Simulation summary

Formula, Space group, Functional, Result
demicheleite-(Br) (BiSBr), -, PET-OMat-S+D3(BJ) (machine-learned potential), cell volume V (Z = 4) 322.0 Å³; volume per atom 26.84 Å³
Li2AgAl, F-43m, PBE, volume of the unit cell (Z = 4) 250.9 Å³
monoclinic NaAlC2O6, C2/c, r2SCAN+rVV10, unit cell volume 389.2 Å³; number of formula units Z 4
rhombohedral Pt3Ca2Si, R-3m, vdW-DF2, "conventional cell volume (hexagonal axes, 18 atoms) 358.9 Å³"
hexagonal Ga2PtCuTi2, P-6m2, SevenNet-l3i5 (machine-learned potential), volume of the unit cell 91.40 Å³; number of formula units Z 1; volume per atom 15.23 Å³
tetragonal Ga3Ni12Os, P4/mmm, PBEsol, unit-cell volume (Z = 1) 176.8 Å³
Na2HgO2, I4/mmm, r2SCAN, unit cell volume 152.7 Å³; number of atoms in the cell 10
orthorhombic K4S3Cl2, Cmc2_1, r2SCAN+rVV10, unit cell volume 1021 Å³; number of formula units Z 4
trigonal GaV3Si5, P3_121, r2SCAN, volume of the unit cell 346.7 Å³; number of atoms in the cell 27
tetragonal In2Pt, I4/mcm, LDA, cell volume V (Z = 4) 235.8 Å³
monoclinic V2FeMnLi2O8, C2/m, r2SCAN, volume of the conventional unit cell (28 atoms) 306.9 Å³; volume per atom 10.96 Å³
orthorhombic SiGeO4, Cmmm, rigid-ion Morse (force field), volume of the conventional unit cell 106.4 Å³; number of formula units Z 2
orthorhombic ZnGeSbAs, I2_12_12_1, r2SCAN, conventional cell volume (Z = 4) 404.7 Å³
cubic RhWTa2, Fm-3m, r2SCAN, volume of the conventional unit cell (16 atoms) 261.1 Å³
tetragonal LuSbO4, I4_1/amd, MS-PBEl, conventional cell volume (Z = 4) 348.2 Å³
PbV2O6, R3m, r2SCAN, "unit cell volume (hexagonal axes, 27 atoms) 341.8 Å³"